First-principles data

formula & symmetry & case & theory & remark & result \\
\hline
BaCaMgAsP & Cmc2_1, no. 36 & - & r2SCAN+rVV10 and r2SCAN & - & elastic constant C44 25.2 GPa; elastic constant C55 36.3 GPa; elastic constant C66 45.8 GPa \\
strontium orthogermanate (Sr2GeO4) & P2_1/c, no. 14 & arsenic substitutional on germanium & r2SCAN with HSE06 band edges & - & ZPL energy for hole capture by the -1 charge state 3.59 eV; Franck-Condon shift d_FC for capture of a hole by a center of charge -1 2.01 eV; mean energy of the phonons coupled to hole capture by a centre of charge -1 38 meV; lower-bound Huang-Rhys factor for capture of a hole by the defect with charge -1 52.3; vertical emission energy for radiative hole capture by the -1 state 1.58 eV \\
CrP2O6 & C2/c, no. 15 & - & r2SCAN+U & - & effective mass of electrons 45.00 m₀ \\
Ba4SrTe5 & R-3m, no. 166 & uniaxial strain ∥ [0001]: +3.6% & MS-PBEl & - & average volume per atom 44.3 Å³ per atom \\
La2CoRh & Amm2 & - & r2SCAN & - & partial DOS of La 5d states at E_F per eV and La atom 0.54; partial DOS of La 4f states at E_F per eV and La atom 0.057; partial DOS of Co 3d states at E_F per eV and Co atom 0.47; partial DOS of Rh 4d states at E_F per eV and Rh atom 0.18 \\
Li4PtIrO6 & C2 & - & r2SCAN shifted to the HSE06 gap & - & calculated energy difference ΔE (absorption onset minus band gap) 0.00 eV; direct absorption edge (α = 10 μm⁻¹) 1.88 eV; ideal solar cell efficiency for a 0.5 μm thick absorber with direct absorption only 21.3 % \\
Tl2ZnPu3O12 & C2/m, no. 12 & - & r2SCAN & - & net magnetization 0.00 Bohr magnetons per atom \\
As2Te2Se & R-3m, no. 166 & - & r2SCAN+rVV10 & - & ΔE_f -0.05 eV atom⁻¹ \\
BaSi6N8 & Imm2, no. 44 & - & r2SCAN & - & m_e* along a 1.1 m₀; electron effective mass along b 1.2 m₀; m_e* along c 2.0 m₀ \\
C17H14O8 & P-1 & - & r2SCAN+rVV10 & - & average volume per atom 9.0 Å³ per atom \\
BaPbO2 & P3121 & - & r2SCAN & - & ΔE_f -1.98 eV atom⁻¹ \\
silver thioarsenate (Ag3AsS4) & I-42m, no. 121 & - & r2SCAN & has imaginary modes; without LO-TO splitting & maximum zone-center phonon frequency (no LO-TO splitting) 361 cm⁻¹ \\
TaW4Ti & Cmm2, no. 35 & - & WC & - & density of electronic states g(E) within roughly 0.2 eV on either side of the Fermi level 0.867 states/eV per atom \\
CaMgAu2Al & I-4m2, no. 119 & - & r2SCAN & - & real part of the relative permittivity at 633 nm -18; imaginary part of the relative permittivity at 633 nm 9.2 \\
barium orthovanadate (01-12)/antimony trisulfide (100) heterojunction & - & - & r2SCAN+rVV10 with HSE06 band edges & - & ΔE_v (Ba3V2O8 relative to Sb2S3) -2.18 eV; ΔE_c (Ba3V2O8 relative to Sb2S3) 1.38 eV \\
NdCr4Al8 & I4/mmm, no. 139 & (110) facet, top layer a half-occupied layer of Cr, then 2 Al & r2SCAN & - & outward relaxation of surface Cr atoms relative to the slab center -0.12 angstrom \\
Cu2CdSnTe4 & I-42m & Sb on Sn's site & r2SCAN+rVV10 with HSE06 band edges & - & ZPL energy for hole capture by the 0 charge state 0.36 eV; Franck-Condon shift d_FC for capture of a hole by a center of charge 0 0.07 eV; vertical emission energy for radiative hole capture by the 0 state 0.29 eV; spectral width of the emission at room temperature (h⁺ capture, initial q = 0) 0.14 eV \\
tungsten digermanide (WGe2) & I4/mmm, no. 139 & (101) facet, thickness t = 6.1 Å & PET-OMAD-S (machine-learned potential) & - & γ_surf 1.76 J/m^2 \\
Pd3In2Sb & Cmcm & - & r2SCAN & - & partial DOS of Pd 4d states at E_F per eV and Pd atom 0.25; partial DOS of In 5s states at E_F per eV and In atom 0.076; partial DOS of In 5p states at E_F per eV and In atom 0.41; partial DOS of Sb 5s states at E_F per eV and Sb atom 0.059; partial DOS of Sb 5p states at E_F per eV and Sb atom 0.66 \\
Ca2Ir2GaAl3 & Cm, no. 8 & - & r2SCAN & - & plasma energy ħω_p 4.49 eV; root mean square (RMS) electron velocity on the Fermi surface 5.95 ×10⁵ m/s; electrical resistivity times electron MFP 15.5 ×10⁻¹⁶ Ω m²; smallest intraband plasma frequency 2.26 eV; max. plasma freq. 5.29 eV; ρ × λ (best axis) 11.4 ×10⁻¹⁶ Ω m² \\
CoPd2PtTe6 & R-3, no. 148 & under 2 GPa & r2SCAN+rVV10 & doubtful & density of electronic states g(E) within roughly 0.2 eV on either side of the Fermi level 0.448 states/eV per atom \\
PdRuO4 & Cmmm, no. 65 & - & r2SCAN & - & average volume per atom 10.6 Å³ per atom \\
BeMg2ZnSeTe3 & Amm2 & - & r2SCAN & - & lowest ω_opt(Γ) (< 0 if imaginary) 49.81 cm⁻¹ \\
wurtzite GaN & P63mc & Li on Ga's site next to Mg on Ga's site & r2SCAN & - & relative energy of the most stable configuration found at 4.5 Å separation (q = -3, closest pair set to zero) -0.40 eV \\